Q: What does MACE-MPA-0 (machine-learned potential) give for Nb₃Co (P4/mmm)?
A: The formation energy per atom is 0.01 eV/atom.

Task: estimate the r2SCAN+rVV10 shifted to the HSE06 gap result for KTlHgSnTe₄ (I222).
Answer: calculated offset of the absorption onset above the band gap 0.13 eV, direct-transition absorption onset at α = 10 × 10⁴ cm⁻¹ 1.86 eV, α_dir(589 nm) 20 per μm and ideal solar cell efficiency for a 0.5 μm thick absorber with direct absorption only 28.4 %

Task: estimate the HISS result for BiMoN₃ (Cmcm) (ε_biax = -3% in the (001) plane).
Answer: minimum optical phonon frequency ω_min at the Γ point (imaginary modes negative) -70.29 cm⁻¹

Q: What does r²SCAN give for Sr₃Ni₂Al₇ (R-3m)?
A: The absorption cross section per unit volume of a small sphere in water from 400 to 700 nm is 19 μm²/μm³ and the absorption cross section per unit volume of a small sphere in water from 700 to 1350 nm is 6.5 μm²/μm³.

Q: What does r²SCAN give for Ca₂MnCu₃As₄ (P-4m2)?
A: The volume per atom is 18.1 Å^3/atom.

Q: What does LDA give for ordered PbS₀.₄Se₀.₆ (R-3m)?
A: The volume per atom is 26.0 Å^3/atom.

Q: What does r²SCAN give for Ag₂AuIn (I-4m2)?
A: The D(EF) is 0.27 per eV per atom.

Q: What does r2SCAN+rVV10 give for ordered W₀.₅Mo₀.₅SeS (P-3m1) (calculated at 300 K)?
A: The lattice thermal conductivity (κl) along [100] is 87 W/m·K, the lattice thermal conductivity along the b axis is 87 W/m·K and the lattice thermal conductivity along the c axis is 1.9 W/m·K.